[HSE06 + spin-orbit coupling] Hg2CdTe2S (Cmc2_1, orthorhombic): undoped a-axis Seebeck coefficient at 300 K = -663 μV/K, undoped a-axis Seebeck coefficient at 600 K = -346 μV/K, undoped a-axis Seebeck coefficient at 900 K = -240 μV/K, Seebeck coefficient Sb of the undoped material at 300 K = -674 μV/K, Seebeck coefficient Sb of the undoped material at 600 K = -336 μV/K, Seebeck coefficient Sb of the undoped material at 900 K = -226 μV/K
[r²SCAN + spin-orbit coupling] Pb2Bi2Se5 (P-3m1) (remark: The undoped crystal's own electrons and holes change the coefficient by 10 μV/K or more up to 10¹⁸ per cm³ at 300 K, up to 10¹⁹ at 600 K and up to 10²⁰ at 900 K, and the second set's often at heavier doping and lower temperature too. Those values hang on the gap, and on giving electrons and holes the same relaxation time. r2SCAN usually makes a gap too narrow. HSE06 gives these bands a gap of 0.30 eV): intrinsic Seebeck coefficient at 300 K = -81 μV/K
[r²SCAN + spin-orbit coupling] KMo3Se3 (P6_3/m, hexagonal) (remark: The undoped crystal's own electrons and holes change the coefficient by 10 μV/K or more up to 10²⁰ per cm³ at 300 K, up to 10²⁰ at 600 K and up to 10²⁰ at 900 K, and the second set's often at heavier doping and lower temperature too. Those values, of which some even have their sign reversed, hang on the overlap, and on giving electrons and holes the same relaxation time. r2SCAN can close a real gap. HSE06 gives these bands no gap): undoped a-axis Seebeck coefficient at 300 K = 13 μV/K, undoped a-axis Seebeck coefficient at 600 K = -91 μV/K, undoped a-axis Seebeck coefficient at 900 K = -189 μV/K, undoped thermopower at 300 K with ∇T along c = -1 μV/K, undoped thermopower at 600 K with ∇T along c = -2 μV/K, undoped thermopower at 900 K with ∇T along c = -7 μV/K
[r²SCAN + spin-orbit coupling] Bi4Te5Se (C2/m, monoclinic) (remark: The undoped crystal's own electrons and holes change the coefficient by 10 μV/K or more up to 10²¹ per cm³ at 300 K, up to 10²¹ at 600 K and up to 10²¹ at 900 K, and the second set's often at heavier doping and lower temperature too. Those values, of which some even have their sign reversed, hang on the overlap, and on giving electrons and holes the same relaxation time. r2SCAN can close a real gap. HSE06 gives these bands no gap): intrinsic Seebeck coefficient at 300 K = -15 μV/K, intrinsic Seebeck coefficient at 600 K = -29 μV/K, intrinsic Seebeck coefficient at 900 K = -48 μV/K
[HSE06 + spin-orbit coupling] Bi2SnSe4 (R-3m): undoped a-axis Seebeck coefficient at 300 K = -143 μV/K, undoped a-axis Seebeck coefficient at 600 K = -55 μV/K, undoped a-axis Seebeck coefficient at 900 K = -32 μV/K, undoped thermopower at 300 K with ∇T along c = 227 μV/K, undoped thermopower at 600 K with ∇T along c = 269 μV/K, undoped thermopower at 900 K with ∇T along c = 300 μV/K
[r²SCAN + spin-orbit coupling] Rb7Au5O2 (Immm, orthorhombic) (remark: The undoped crystal's own electrons and holes change the coefficient by 10 μV/K or more up to 10¹⁸ per cm³ at 600 K and up to 10²⁰ at 900 K, and the second set's often at heavier doping and lower temperature too. Those values, of which some even have their sign reversed, hang on the gap, and on giving electrons and holes the same relaxation time. r2SCAN usually makes a gap too narrow): undoped a-axis Seebeck coefficient at 600 K = -456 μV/K, undoped a-axis Seebeck coefficient at 900 K = -380 μV/K, Seebeck coefficient Sb of the undoped material at 600 K = -605 μV/K, Seebeck coefficient Sb of the undoped material at 900 K = -450 μV/K, undoped thermopower at 600 K with ∇T along c = -648 μV/K, undoped thermopower at 900 K with ∇T along c = -468 μV/K
[r²SCAN + spin-orbit coupling] PtGeSe3 (C2/m) (remark: The undoped crystal's own electrons and holes change the coefficient by 10 μV/K or more up to 10¹⁸ per cm³ at 900 K, and the second set's often at heavier doping and lower temperature too. Those values hang on the gap, and on giving electrons and holes the same relaxation time. r2SCAN usually makes a gap too narrow. HSE06 gives these bands a gap of 1.34 eV): intrinsic Seebeck coefficient at 600 K = -309 μV/K, intrinsic Seebeck coefficient at 900 K = -240 μV/K
[HSE06 + spin-orbit coupling] BaYAgTeSe2 (Cmcm, orthorhombic): undoped a-axis Seebeck coefficient at 900 K = -47 μV/K, Seebeck coefficient Sb of the undoped material at 900 K = -641 μV/K, undoped thermopower at 900 K with ∇T along c = 413 μV/K